Calculated properties

formula  space group  theory  result
H3 K1 O8 S2  P2$_{1}$/c  DFT-r2SCAN  principal component of the electric field gradient at the potassium site -1.27 ×10²¹ V/m²; EFG asymmetry parameter η at the K site 0.26; unsigned quadrupole coupling constant (QCC) of K 1.85 MHz; highest zero-field quadrupole resonance frequency of the K nuclei 0.934 MHz
S4 Sc4 Y1  C2/m  DFT-r2SCAN  principal component of the electric field gradient at the yttrium site -1.75 ×10²¹ V/m²; EFG asymmetry parameter η at the Y site 0.33
BaCuAs  I41md  r²SCAN+rVV10  principal component of the electric field gradient at the barium site -7.89 ×10²¹ V/m²; EFG asymmetry parameter η at the Ba site 0.37; unsigned quadrupole coupling constant (QCC) of Ba 45.0 MHz; highest zero-field quadrupole resonance frequency of the Ba nuclei 23.0 MHz; principal component of the electric field gradient at the copper site 11.4 ×10²¹ V/m²; EFG asymmetry parameter η at the Cu site 0.06
C3 Er2 Mo2  C2/m  DFT-r2SCAN  principal component of the electric field gradient at the molybdenum site -9.08 ×10²¹ V/m²; EFG asymmetry parameter η at the Mo site 0.20; unsigned quadrupole coupling constant (QCC) of Mo 4.83 MHz; highest zero-field quadrupole resonance frequency of the Mo nuclei 1.44 MHz
CsFePO4·6H2O  Imm2  r²SCAN+U  principal component of the electric field gradient at the phosphorus site -0.102 ×10²¹ V/m²; EFG asymmetry parameter η at the P site 0.97
In1 La5 Se8  I$\bar{4}$  r²SCAN+rVV10  principal component of the electric field gradient at the indium site 3.48 ×10²¹ V/m²; EFG asymmetry parameter η at the In site 0.00; unsigned quadrupole coupling constant (QCC) of In 65.0 MHz; highest zero-field quadrupole resonance frequency of the In nuclei 10.8 MHz
K1 La1 S4 Si1  P2$_{1}$  r²SCAN+rVV10  principal component of the electric field gradient at the potassium site 0.81 ×10²¹ V/m²; EFG asymmetry parameter η at the K site 0.49; unsigned quadrupole coupling constant (QCC) of K 1.18 MHz; highest zero-field quadrupole resonance frequency of the K nuclei 0.614 MHz; principal component of the electric field gradient at the lanthanum site -7.78 ×10²¹ V/m²; EFG asymmetry parameter η at the La site 0.89
Ag12 Al5 La2  R$\bar{3}$m  DFT-r2SCAN  principal component of the electric field gradient at the lanthanum site 3.25 ×10²¹ V/m²; EFG asymmetry parameter η at the La site 0.00; unsigned quadrupole coupling constant (QCC) of La 16.2 MHz; highest zero-field quadrupole resonance frequency of the La nuclei 3.47 MHz